Simulation summary

formula & symmetry & functional & result \\
\hline
PdGa2 & I4/mcm & HSE06 & volume of the conventional unit cell 198.4 Å³; number of atoms in the cell 12 \\
MgHgS2 & Pmn21 & HISS & volume of the conventional unit cell 179.2 Å³; number of formula units Z 2 \\
MoGaB4 & P6/mmm & rSCAN & volume of the conventional unit cell 56.39 Å³; number of atoms in the cell 6 \\
Rb2CaHgBr6 & P21/c & r²SCAN+rVV10 & volume of the conventional unit cell 664.2 Å³; number of formula units Z 2 \\
Ca2RhZn & Amm2 & r2SCAN & volume of the conventional unit cell (Z = 2) 192.1 Å³ \\
Ni2B & I4/mcm & AM05 & volume of the conventional unit cell (Z = 4) 101.7 Å³; volume per atom 8.478 Å³ \\
Ce2BaSnO6 & R3 & MACE-MPA-0+D3(BJ) (machine-learned potential) & volume of the conventional unit cell (hexagonal axes) 513.3 Å³; number of formula units Z 3 \\
Mg4RuCu3 & P4/mmm & r2SCAN & volume of the conventional unit cell (Z = 1) 120.1 Å³ \\